First-principles data

[rev-vdW-DF2] Y₂OIBr [C2/m]: unit cell volume = 544.0 Å³, number of atoms in the cell = 20